Calculations on cubic perovskite CaTiO3 with DD-r2SCANH yield a strong optical absorption onset E_onset at 10 μm⁻¹ of 4.451 eV, a reflectivity R(λ = 589 nm) of 14.70 %, a refractive index at 589 nm of 2.244, a k (589 nm) of 0.000, a refractive index at 193 nm of 2.362 and a k (193 nm) of 1.788. Experimentally, CaTiO3 (perovskite, Pnma) has a refractive index of 2.34 (natural mineral).

Calculations on TiSeS4 (space group #10) (-1.2% (100) biaxial strain) with DFT (LDA) yield a strong optical absorption onset E_onset at 10 μm⁻¹ of 0.939 eV, a reflectivity R(λ = 589 nm) of 37.66 %, a refractive index at 589 nm of 3.279, a k (589 nm) of 1.653, a refractive index at 193 nm of 0.817 and a k (193 nm) of 1.897.

Calculations on Ba2CPNIBr (space group #6) (periodic 2/2 multilayer) with DFT-HSE06 yield a strong optical absorption onset E_onset at 10 μm⁻¹ of 3.758 eV, a reflectivity R(λ = 589 nm) of 12.16 %, a refractive index at 589 nm of 2.071, a k (589 nm) of 0.000, a refractive index at 193 nm of 2.117 and a k (193 nm) of 0.804.

Calculations on Pb3SnSeSTe2 (space group #6) (periodic 2/2 multilayer) with DFT-PBEsol yield a strong optical absorption onset E_onset at 10 μm⁻¹ of 0.985 eV, a reflectivity R(λ = 589 nm) of 67.17 %, a refractive index at 589 nm of 5.940, a k (589 nm) of 4.919, a refractive index at 193 nm of 1.175 and a k (193 nm) of 1.708.